Simulation summary

DFT-r2SCAN predicts that Li6PO5Br (F-43m) (+1.5% biaxial strain in the (001) plane) has a theoretical E_gap of 6.14 eV. r2SCAN+rVV10 shifted to the HSE06 gap predicts that Sr2USe4 (Pbam) has a refractive index at 589 nm for light polarized along a of 2.34, a refractive index for 589 nm light polarised parallel to the b-axis of 2.37 and an index of refraction for c-polarized light (589 nm) of 2.46. r2SCAN with spin–orbit coupling predicts that ordered Mg0.5Zn0.5Se (Pmn2_1, No. 31) has a spin-orbit split-off energy of 0.37 eV, an energy separation of the spin-split valence bands of 0.00 meV, an α (VB spin splitting) of 0.12 eV Å and a spin splitting of the conduction band of 0.00 meV. DFT-HSE06 predicts that Eu3Mn2CmO8 (Amm2) has a largest unsigned sphere-projected magnetic moment among europium sites of 6.41 μB, a largest absolute local magnetic moment on Cm (within atomic spheres) of 6.35 μB, a largest unsigned sphere-projected magnetic moment among manganese sites of 3.36 μB and a largest unsigned sphere-projected magnetic moment among oxygen sites of 0.13 μB. SevenNet-l3i5 (machine-learned potential) gives Co2YP2 (I4/mmm, No. 139) (-2.4% biaxial strain in the (100) plane) a min. optical phonon freq. at Γ (imag. as negative) of 158.6 cm⁻¹. r2SCAN+rVV10 shifted to the HSE06 gap gives Ba4AsI5 (C2/m) a refractive index n (λ → ∞) of 2.05, an ion-clamped dielectric constant of 4.21, an index of refraction at 589 nm of 2.24, a zero-frequency electronic birefringence Δn(0) of 0.034, a birefringence Δn at 589 nm of 0.089 and an optical absorption edge at 1 μm⁻¹ (direct transitions only) of 2.30 eV. r2SCAN with spin–orbit coupling predicts that holes in LiCs2PO4 (Cmc2_1, No. 36) (remark: The holes are so heavy that they may hop rather than move in bands, which the calculation assumes) has a (PF/τ)_max (300 K) of 9.9 ×10¹⁰ W/(m K² s), a (PF/τ)_max (600 K) of 12 ×10¹⁰ W/(m K² s) and a (PF/τ)_max (900 K) of 12 ×10¹⁰ W/(m K² s). DFT-r2SCAN gives Nd2MgGe2 (P4/mbm) a stiffness coefficient c11 of 112 GPa, a stiffness coefficient c12 of 42.4 GPa, a stiffness coefficient c13 of 50.6 GPa, a stiffness coefficient c33 of 128 GPa, a stiffness coefficient c44 of 73.7 GPa and a stiffness coefficient c66 of 62.0 GPa.